First-principles data

compound, symmetry, functional, remark, result
tetragonal MnFe8Co3Pd4, "P4mm, tetragonal", HSE06, another spin order may be lower, magnetic moment 34.33 μB/formula unit
tetragonal Sr2NbMoO6, "I4/m, tetragonal", HSE06, -, total spin moment per formula unit 0.00 μB
Ca2PbO4, Pbam, r2SCAN, -, total spin moment per formula unit 0.00 μB
orthorhombic CoCu2In3, "Cmmm, orthorhombic", r2SCAN, -, M_tot per f.u. 0.00 μB
Na2Tl4Sr9O12, C2/m, r2SCAN+rVV10, -, magnetic moment per formula unit 0.00 μB
rhombohedral Ni3SnO6, "R3, rhombohedral", PBE+U, another spin order may be lower, magnetic moment per formula unit 4.0 μB
Ba2HfReO6, P4/mmm, HSE06, -, total magnetic moment per formula unit 0.00 μB
rhombohedral CaCrH6, "R-3, rhombohedral", PBEsol, another spin order may be lower, total magnetic moment per formula unit 2.38 μB
tetragonal Sr2FeReO6, -, r2SCAN, doubtful, magnetic moment 3.0 μB/formula unit
hexagonal BaAgBi, "P63/mmc, hexagonal", r2SCAN+rVV10, -, magnetic moment 0.00 μB per formula unit
monoclinic V2Hf2O7, "C2/m, monoclinic", HSE06, another spin order may be lower, total spin moment per formula unit 4.00 μB
tetragonal Pt2SeBr2, "I-4m2, tetragonal", r2SCAN+D4, -, M_tot per f.u. 0.00 μB
Nd2O3, R-3, r2SCAN, 4f moments left out, magnetic moment 0.00 μB per formula unit
monoclinic W2Al4Si, "P2/m, monoclinic", r2SCAN, -, net magnetic moment 0.00 μB per formula unit
cubic Mg3NF3, "Pm-3m, cubic", r2SCAN, -, total magnetic moment 0.00 μB per formula unit
hexagonal Na4CaOs3O12, "P-6, hexagonal", r2SCAN, -, magnetic moment 0.00 μB per formula unit